Within r²SCAN, B1 Co2 Sc1 Si1 (space group I4mm) is found to have a unit cell volume (10 atoms) of 116.0 Å³.
stannite copper zinc germanium selenide was studied in SG4, where its conventional cell volume (16 atoms) equals 342.0 Å³ and its volume per atom equals 21.38 Å³.
Within r²SCAN, As2 Ba2 Ca1 Cd2 Mg1 P2 (space group Cm) is found to have a cell volume of 527.7 Å³, a number of atoms in the cell of 20 and a volume per atom of 26.39 Å³.
As1 Ca2 I1 (space group R3m) was studied in MACE-MPA-0 (machine-learned potential), where its volume of the unit cell (hexagonal axes, 12 atoms) equals 387.7 Å³ and its volume per atom equals 32.31 Å³.
Zr4Ti2AgIn (space group Pm) was studied in GGA-PBEsol, where its cell volume (Z = 1) equals 157.2 Å³.
CaMgCu (space group Cmcm) was studied in r²SCAN, where its unit cell volume (Z = 4) equals 273.5 Å³ and its volume per atom equals 22.79 Å³.
Within r²SCAN+U, Sr3Cr2O6 (space group I4/mmm) is found to have a volume of the unit cell (22 atoms) of 301.0 Å³.
Within PET-MAD-S 1.6+D3(BJ) (machine-learned potential), Ga3 Se2 Te1 (space group Cm) is found to have a unit-cell volume of 634.5 Å³ and a number of atoms in the cell of 24.
Ho1 O6 Rh1 Sr3 (space group R-3c) was studied in r²SCAN, where its volume of the unit cell (hexagonal axes, Z = 6) equals 933.2 Å³.
Within r²SCAN, B2 Ca5 Li2 N6 (space group P2/m) is found to have a unit-cell volume of 203.7 Å³ and a number of atoms in the cell of 15.
Within LDA, barium diselenide (space group C2/c) is found to have a conventional cell volume (Z = 4) of 371.1 Å³.
Within r²SCAN, ε-hafnium dihydride (space group I4/mmm) is found to have a conventional cell volume (6 atoms) of 51.36 Å³.
Within MACE-MPA-0+D3(BJ) (machine-learned potential), Br1 I1 O2 Y2 (space group P4mm) (remark: doubtful: it relaxed to a cell whose proportions differ from the given one's by over 8%) is found to have a unit-cell volume (6 atoms) of 124.9 Å³.
Pt3 Ru1 Sc2 Si4 (space group P-4m2) was studied in r²SCAN, where its unit cell volume equals 160.6 Å³ and its number of atoms in the cell equals 10.
Within r²SCAN, Bi2 Ge3 S6 (space group C2/m) is found to have a unit-cell volume (44 atoms) of 1065 Å³.
Hf1 La1 Li1 O6 Ti1 (space group F-43m) was studied in GGA-PBE, where its unit cell volume (Z = 4) equals 511.0 Å³.
Within GGA-PBEsol, Cs2 F4 Nb1 (space group I4/mmm) is found to have a volume of the unit cell (Z = 2) of 271.8 Å³.
Within r²SCAN, As1 Fe1 Ti1 (space group F-43m) is found to have a volume of the unit cell of 183.4 Å³ and a number of formula units Z of 4.
RhPt5 (space group P2/m) was studied in HSE, where its unit cell volume equals 89.21 Å³, its number of formula units Z equals 1 and its volume per atom equals 14.87 Å³.
Within PBEsol+D3(BJ), Au2 Pb1 Sb1 (space group P4/mmm) is found to have a cell volume (Z = 1) of 90.84 Å³.
Within r²SCAN+rVV10, Ge2 Te3 (space group Fdd2) is found to have a cell volume V (80 atoms) of 2783 Å³.
Cs1 La1 Os4 P4 (space group P4/mmm) was studied in GGA-PBE, where its cell volume V (10 atoms) equals 208.7 Å³ and its volume per atom equals 20.87 Å³.
HfSe2 (space group C2/m) was studied in r²SCAN+D3(BJ), where its cell volume equals 306.4 Å³, its number of atoms in the cell equals 12 and its volume per atom equals 25.54 Å³.
Ba3 Ga4 O9 (space group P-1) was studied in r²SCAN, where its conventional cell volume equals 536.0 Å³ and its number of atoms in the cell equals 32.